Formula  Space group  Method  Remark  Result
α-calcium pentafluoroaluminate  -  DFT-r2SCAN  -  cell volume (28 atoms) 365.4 Å³
HfAgZn  P-6m2  r2SCAN-L  -  cell volume 52.76 Å³; number of atoms in the cell 3; volume per atom 17.59 Å³
chalcopyrite silver thioaluminate  -  PET-OMAD-S (machine-learned potential)  -  cell volume V (Z = 4) 331.1 Å³
ZrTi2O6  C2  rigid-ion Morse (force field)  doubtful  unit cell volume (Z = 2) 392.1 Å³
InGa2N3  Cm  PET-MAD-S 1.6 (machine-learned potential)  -  unit cell volume (24 atoms) 305.2 Å³
rock-salt lithium chloride  -  DFT-r2SCAN  -  unit cell volume (8 atoms) 132.0 Å³; volume per atom 16.50 Å³
tetranickel nitride  P-43m  DFT (LDA)  -  conventional cell volume (5 atoms) 49.79 Å³
cadmium hafnate  R3c  DFT (LDA)  -  conventional cell volume (hexagonal axes, 30 atoms) 368.5 Å³
KBaCoF6  R-3m  r2SCAN+U  -  unit-cell volume (hexagonal axes) 750.1 Å³; number of formula units Z 6
CaCd3Br8  R-3m  r2SCAN+rVV10  -  unit cell volume (hexagonal axes) 1066 Å³; number of atoms in the cell 36
α-elemental iron  -  LAK  doubtful  unit cell volume 25.17 Å³; number of atoms in the cell 2; volume per atom 12.59 Å³
V2Si4O13  C2  r2SCAN+U  -  cell volume 590.9 Å³; number of atoms in the cell 38
SrEu2Cl6  I4/mmm  DFT-r2SCAN  -  unit-cell volume (Z = 2) 506.2 Å³
In2AlBSb4  Amm2  DFT (LDA)  -  conventional cell volume (Z = 2) 446.2 Å³
CoPtCu  I4mm  PET-OMat-S (machine-learned potential)  -  conventional cell volume 77.72 Å³; number of formula units Z 2; volume per atom 12.95 Å³
lanthanum aluminium oxide  C2/m  MACE-MPA-0 (machine-learned potential)  -  volume of the conventional unit cell (Z = 4) 274.2 Å³; volume per atom 13.71 Å³
niobium oxydiiodide  C2  rev-vdW-DF2  -  cell volume 433.1 Å³; number of formula units Z 4
Ni3Cr10O18  P-3  r2SCAN+U  -  unit cell volume (Z = 1) 300.1 Å³
Hg2TeSe  Pmn21  DFT (LDA)  doubtful: it relaxed to a cell whose proportions differ from the given one's by over 8%  volume of the conventional unit cell (8 atoms) 224.7 Å³; volume per atom 28.08 Å³
NaCl-type strontium monoselenide  -  vdW-DF-cx  -  volume of the unit cell (Z = 4) 240.5 Å³
SrAuSb  P-6m2  DFT-HSE06  -  conventional cell volume (9 atoms) 255.4 Å³
Mn3Pt  P6_3/mmc  DFT (LDA)  -  unit cell volume 89.80 Å³; number of formula units Z 2
CuAgGa2Se4  Aem2  DFT-r2SCAN  -  unit cell volume (Z = 4) 752.0 Å³
Al4S4TeSe  Cm  SevenNet-l3i5+D3(BJ) (machine-learned potential)  -  unit cell volume 433.2 Å³; number of formula units Z 2